- Ge: r2SCAN bulk modulus 71 GPa; vs lab value: bulk modulus = 77 GPa (298 K)
- Mo3CuBiO12 (P2_1/c): r2SCAN calculated band gap 0.8 eV
- Mg2Sb2O7 (C2/m): WC (remark: doubtful: it includes the strain energy of another functional's geometry) formation energy -1.8 eV/atom
- GaRh4Sb (Cmcm): r2SCAN mean Bader charge (Rh) -0.33 e, mean Bader charge (Ga) 0.68 e, mean Bader charge (Sb) 0.66 e
- U3PbRb2O12 (R-3m): HSE06 calculated band gap 3.1 eV
- CuLiKBr3 (C2/m): r2SCAN+rVV10 energy above hull 96 meV/atom, cohesive energy 3.11 eV/atom, density 3.40 g/cm³
- TaN(100) (Fm-3m) grown on HfO2(100) (Pca2_1): r2SCAN+rVV10 (remark: this method failed a lab check: work of separation) work of separation 2.46 J/m²
- ordered Ga0.5Al0.5P (R3m): r2SCAN mean linear thermal expansion (100 K) 0.7 ppm/K, mean linear thermal expansion (200 K) 3.2 ppm/K, mean linear thermal expansion (300 K) 4.4 ppm/K, mean linear thermal expansion (400 K) 4.9 ppm/K, mean linear thermal expansion (500 K) 5.2 ppm/K, mean linear thermal expansion (700 K) 5.5 ppm/K
- SrB2S4 (P2_1/c), S on the B site (S_B), Wyckoff site 4e at 0.27, 0.73, 0.82, growth conditions giving the lowest defect formation energy: r2SCAN with HSE06 band edges (remark: further charges may be stable) formation energy with Fermi level in mid gap 2.31 eV
- Sc2S2O6ClF (Pm): PBEsol mean electronic relative permittivity 3.243, long-wavelength refractive index (mean over directions) 1.801
- Tl2SrO2 (R-3m), two-dimensional (2D) nanosheet, 1 monolayer: rVV10 cleavage energy 0.4 J/m2
- LaSH (P-6m2): LDA (remark: without LO-TO splitting) highest zone-center phonon frequency 1157 cm-1
- CsAgO(101) (I4/m)/SrCaGe(101) (Pnma) interface: r2SCAN+rVV10 with HSE06 band edges valence offset (film less substrate) -2.55 eV, conduction offset (film less substrate) -0.67 eV
- MgO(100) (Fm-3m)/WSe2(0001) (P6_3/mmc) interface: r2SCAN+rVV10 with HSE06 band edges valence offset (film less substrate) -1.21 eV, conduction offset (film less substrate) 4.07 eV
- YMgNO (Pmc2_1): HSE06 mean electron effective mass 0.32 m_e
- In2Te (Cmcm), ε_biax = +1% in the (100) plane: PBEsol lowest optical phonon at the zone centre (negative if imaginary) 13.75 cm⁻¹
- CdZnS2 (Pna21), electrons: HSE06+SOC highest power factor over relaxation time (300 K) 1.8 ×10¹⁰ W/(m K² s), highest power factor over relaxation time (600 K) 4.8 ×10¹⁰ W/(m K² s), highest power factor over relaxation time (900 K) 8.7 ×10¹⁰ W/(m K² s)
- Y2CoP (P21/m): r2SCAN largest spin moment within a sphere 1.41 μB
- Ba6Ge2F (P21/c): r2SCAN field gradient Vzz (Ge) 4.74 ×10²¹ V/m², field gradient's asymmetry (Ge) 0.85, quadrupole coupling size (Ge) 22.5 MHz, highest NQR line (Ge) 3.52 MHz, field gradient Vzz (F) 0.68 ×10²¹ V/m², field gradient's asymmetry (F) 0.96
- SnSe0.375Te0.625 (Pnma), random alloy: HSE06 gaps to the conduction edge at other points (near k = (0, 0.32, 0)) 1.00 eV, gaps to the conduction edge at other points (near k = (0, 0.3, 0.24)) 1.04 eV, gaps to the conduction edge at other points (near k = (0, 0.22, 0)) 1.15 eV, gaps to the conduction edge at other points (near k = (0, 0.43, 0.1)) 1.23 eV
- NbP(001) (I4_1md) grown on Si(100) (Fd-3m), lattice match 3: r2SCAN+rVV10 shortest distance across 2.42 Å
- BaIn2Ge2 (P-3m1): r2SCAN wavelength (dip in reflectance) 580 nm, reflectance (dip in reflectance) 46 %
- Rh2Rb3H9 (P6_3/mmc): r2SCAN+SOC valence spin splitting 0.00 meV, valence spin splitting coefficient α 0.00 eV Å, conduction spin splitting 0.00 meV, conduction spin splitting coefficient α 0.00 eV Å
- CeTlGeS4 (P-1): r2SCAN+rVV10 electron density of states mass 5.3 m_e, effective density of conduction states at 300 K 3e+20 per cm³, distance to the next conduction band of its spin 0.00 eV, distance to the conduction bottom of the other spin 0.22 eV, hole density of states mass 14 m_e, effective density of valence states at 300 K 1.3e+21 per cm³